At the r²SCAN level, orthorhombic Sr2Ag3Ga intermetallic (Fmmm, no. 69) shows a CIELAB lightness L* of 85, a color coordinate a* of -1, a b* coordinate in CIELAB colour space of -1 and a CIELAB chroma C* of 1.
According to r²SCAN, tetragonal HfZrCo2 intermetallic (P4/mmm, no. 123) has a CIELAB lightness L* of 73, a color coordinate a* of 1, a b* coordinate in CIELAB colour space of -5 and a CIELAB chroma C* of 5.
At the r²SCAN level, tetragonal scandium molybdenum ruthenium boride (Sc2MoRu5B2) (P4/mbm, no. 127) shows a CIELAB lightness L* of 81, a color coordinate a* of -1, a b* coordinate in CIELAB colour space of 1 and a CIELAB chroma C* of 1.
At the r²SCAN level, monoclinic Ta2V4Si3C3 (C2/c, no. 15) shows a CIELAB lightness L* of 74, a color coordinate a* of 0.00, a b* coordinate in CIELAB colour space of 2 and a CIELAB chroma C* of 3.
According to r²SCAN, tetragonal Rh2AuGa intermetallic (P4/mmm, no. 123) has a CIELAB lightness L* of 80, a color coordinate a* of -1, a b* coordinate in CIELAB colour space of -1 and a CIELAB chroma C* of 1.
At the r²SCAN level, Ta3MoGa2C2 (P3m1) shows a CIELAB lightness L* of 73, a color coordinate a* of 1, a b* coordinate in CIELAB colour space of -1 and a CIELAB chroma C* of 2.
At the r²SCAN level, orthorhombic Pr3NiGa10 intermetallic (Pmmm, no. 47) shows a CIELAB lightness L* of 79, a color coordinate a* of 1, a b* coordinate in CIELAB colour space of 2 and a CIELAB chroma C* of 3.
At the r²SCAN+rVV10 level, rhombohedral zinc tin antimonide (ZnSn4Sb5) (R3m, no. 160) shows a CIELAB lightness L* of 69, a color coordinate a* of 0.00, a b* coordinate in CIELAB colour space of -7 and a CIELAB chroma C* of 7.
According to r²SCAN, orthorhombic Pd3Au4Zn4 intermetallic (Immm, no. 71) has a CIELAB lightness L* of 86, a color coordinate a* of 1, a b* coordinate in CIELAB colour space of 17 and a CIELAB chroma C* of 17.
According to r²SCAN, tetragonal Pd14ZnBi intermetallic (P4/mmm, no. 123) has a CIELAB lightness L* of 84, a color coordinate a* of 2, a b* coordinate in CIELAB colour space of 4 and a CIELAB chroma C* of 5.
At the r²SCAN level, tetragonal magnesium manganese nickel carbide (MgMnNi2C) (P4/mmm, no. 123) shows a CIELAB lightness L* of 78, a color coordinate a* of 1, a b* coordinate in CIELAB colour space of 3 and a CIELAB chroma C* of 3.
According to r²SCAN, hexagonal Mg3RhIr2In3 intermetallic (P-62m, no. 189) has a CIELAB lightness L* of 78, a color coordinate a* of -1, a b* coordinate in CIELAB colour space of 4 and a CIELAB chroma C* of 4.
At the r²SCAN level, tetragonal HfIr4Zn2Ga intermetallic (P4/mmm, no. 123) shows a CIELAB lightness L* of 74, a color coordinate a* of -2, a b* coordinate in CIELAB colour space of -5 and a CIELAB chroma C* of 5.
According to r²SCAN, tetragonal CuAgZn5 intermetallic (P4/mmm, no. 123) has a CIELAB lightness L* of 85, a color coordinate a* of 9, a b* coordinate in CIELAB colour space of 0.00 and a CIELAB chroma C* of 9.
At the r²SCAN level, Ni6RhZn (P4/mmm) shows a CIELAB lightness L* of 86, a color coordinate a* of 0.00, a b* coordinate in CIELAB colour space of 3 and a CIELAB chroma C* of 3.
According to r²SCAN, Ta3C2 (R-3c) has a CIELAB lightness L* of 78, a color coordinate a* of -4, a b* coordinate in CIELAB colour space of 4 and a CIELAB chroma C* of 6.